Crystal  Symmetry  Case  Method  Remark  Result
a-In$_{27.7}$Ga$_{6.2}$Si$_{5.1}$O$_{61}$  -  -  r2SCAN meta-GGA  a learned potential made the glass  static dielectric constant ε$_0$ 14.266
Cl$_6$MoNi  R-3  -  r2SCAN meta-GGA  -  shear modulus (VRH average) 28.32 GPa; E$_{VRH}$ 68.12 GPa; single-crystal elastic constant C11 66.43 GPa; single-crystal elastic constant C12 12.82 GPa; single-crystal elastic constant C13 25.63 GPa; single-crystal elastic constant C33 91.51 GPa
Bi$_3$NbO$_7$  P-1  (001) slab  r²SCAN+rVV10  -  surface ionization potential 6.00 eV
O$_3$PdZn  C2/m  (010) slab  r²SCAN+rVV10  -  γ$_{surf}$ 1.86 J/m2
CaCu5-type Cu$_5$Eu  -  -  r2SCAN meta-GGA  -  average volume per atom 15.2 Å3/atom
MgRuY$_4$Zn$_2$  R-3m  -  r2SCAN meta-GGA  -  elastic tensor component C$_{11}$ 113 GPa; elastic tensor component C$_{12}$ 55.1 GPa; elastic tensor component C$_{13}$ 31.1 GPa; elastic tensor component C$_{33}$ 142 GPa; elastic tensor component C$_{44}$ 28.8 GPa; elastic tensor component C$_{14}$ -3.7 GPa
B$_2$EuH$_8$  Pbcn  (010) slab, top layer 2 H, then Eu, from the bulk band edges  r2SCAN meta-GGA  -  surface electron affinity 1.84 eV
Ag$_2$F$_6$Hf  P2$_1$/c  -  r2SCAN meta-GGA  -  elastic shear modulus 5.2 GPa; elastic modulus 14.3 GPa; Poisson's ratio σ 0.36; density 5.56 g/cm³; bulk modulus of elasticity 15.6 GPa; universal elastic anisotropy (A$_U$) 1.1
Ti6Ni16Ge7  Fm-3m  -  r2SCAN meta-GGA  -  bulk modulus K 197 GPa
CuF$_6$Zr  C2/m  -  r2SCAN meta-GGA  has imaginary modes  softest phonon mode frequency (negative if unstable) -37 cm-1; ω$_{max}$ 663 cm-1
Nb$_5$Si$_3$  I4/mcm  (310) slab  DFT (PBEsol)  -  γ$_{surf}$ 2.70 J/m2
Pa$_2$CmO$_6$  P-3m1  -  r2SCAN meta-GGA  -  E$_{form}$ (SOC) -3.877 eV/atom; density of states at the Fermi level with spin-orbit coupling 0.48 per eV per atom
C$_2$GaInTi$_4$  P-6m2  -  r2SCAN meta-GGA  -  real permittivity ε′ at 633 nm 8.0; Im(ε) at 633 nm 21
SrYPd2Al4  Amm2  -  r2SCAN meta-GGA  -  Sr 4d projected DOS at the Fermi level (states/eV per Sr atom) 0.50; Y 4d projected DOS at the Fermi level (states/eV per Y atom) 0.93; Pd 4d projected DOS at the Fermi level (states/eV per Pd atom) 0.14; Al 3p projected DOS at the Fermi level (states/eV per Al atom) 0.43
Ba2In3PaTe6  C2/m  -  r²SCAN+rVV10  -  nearest-neighbour Pa–Te distance 3.01 Å; nearest-neighbour In–Te distance 3.26 Å; nearest-neighbour Ba–Te distance 3.44 Å
BaCaSr$_2$Te$_4$  P2/m  calculated at 600 K  r²SCAN+rVV10  -  intragrain lattice thermal conductivity along a for a grain size of 100 nm 1.6 W/m·K; intragranular κ$_{lat}$ along the b axis (grain size 100 nm) 1.8 W/m·K; lattice contribution to the thermal conductivity along c within one grain of size 100 nm 1.6 W/m·K